## CrF$_6$Sr [Fm-3m, cubic]
GGA-PBEsol results
elastic constant C$_{44}$: 6.60 GPa
largest atomic spin magnetic moment: 1.684 Bohr magnetons
VRH Poisson's ratio: 0.335

## AsCaMg$_2$P [P3m1, trigonal]
PET-OMat-S (machine-learned potential) results
elastic constant C$_{44}$: 40.58 GPa
VRH Poisson's ratio: 0.208
polycrystalline longitudinal sound velocity: 6.002 km s⁻¹
v$_t$ (polycrystal): 3.643 km s⁻¹
θ$_D$^el: 422.9 K

## GaN$_2$SiV$_4$ [P-6m2, hexagonal]
PET-OMat-S (machine-learned potential) results
elastic constant C$_{44}$: 136.1 GPa
VRH Poisson's ratio: 0.254
polycrystalline longitudinal sound velocity: 7.385 km s⁻¹
v$_t$ (polycrystal): 4.239 km s⁻¹
θ$_D$^el: 619.9 K

## HfN$_4$VZr$_2$ [P3m1, trigonal]
PET-OMat-S (machine-learned potential) results
elastic constant C$_{44}$: 76.78 GPa
VRH Poisson's ratio: 0.295
polycrystalline longitudinal sound velocity: 6.779 km s⁻¹
v$_t$ (polycrystal): 3.656 km s⁻¹
θ$_D$^el: 543.8 K

## ordered Ba$_{0.5}$Sr$_{0.5}$F [R-3m, rhombohedral]
DFT-LDA results
elastic constant C$_{44}$: 17.31 GPa
VRH Poisson's ratio: 0.342
polycrystalline longitudinal sound velocity: 4.203 km s⁻¹
v$_t$ (polycrystal): 2.059 km s⁻¹
θ$_D$^el: 232.8 K

## Na [Im-3m]
rVV10 results
remark: from a calculation that gave no moduli
elastic constant C$_{44}$: 6.2 GPa
elastic constant C$_{66}$: 6.2 GPa
experiment: C44 = 4.19 GPa (single crystal, 299 K, low reliability)

## AgScGeO4 [I-4]
MACE-MPA-0 (machine-learned potential) results
elastic constant C$_{44}$: 17.59 GPa
VRH Poisson's ratio: 0.349
polycrystalline longitudinal sound velocity: 4.251 km s⁻¹
v$_t$ (polycrystal): 2.050 km s⁻¹
θ$_D$^el: 265.1 K

## Al$_2$CS [P-4m2, tetragonal]
PET-OMat-S (machine-learned potential) results
elastic constant C$_{44}$: 78.73 GPa
VRH Poisson's ratio: 0.250
polycrystalline longitudinal sound velocity: 8.742 km s⁻¹
v$_t$ (polycrystal): 5.047 km s⁻¹
θ$_D$^el: 669.5 K

## CdCrO$_{10}$Si$_4$ [P4/ncc, tetragonal]
HSE results
elastic constant C$_{44}$: 19.69 GPa
largest atomic spin magnetic moment: 3.277 Bohr magnetons
VRH Poisson's ratio: 0.349
polycrystalline longitudinal sound velocity: 6.824 km s⁻¹
v$_t$ (polycrystal): 3.288 km s⁻¹
θ$_D$^el: 469.9 K

## InRu$_2$Ti$_2$ [P4/mbm, tetragonal]
PET-OMat-S (machine-learned potential) results
elastic constant C$_{44}$: 22.73 GPa
VRH Poisson's ratio: 0.395
polycrystalline longitudinal sound velocity: 4.806 km s⁻¹
v$_t$ (polycrystal): 2.001 km s⁻¹
θ$_D$^el: 264.3 K

## β1-Cu3Al [Fm-3m]
r²SCAN results
elastic constant C$_{44}$: 118.1 GPa
VRH Poisson's ratio: 0.367

## α-Ca
GGA-PBEsol results
elastic constant C$_{44}$: 13.70 GPa
VRH Poisson's ratio: 0.305
experiment: C44 = 14 GPa (single crystal), Poisson's ratio = 0.31 (348 K)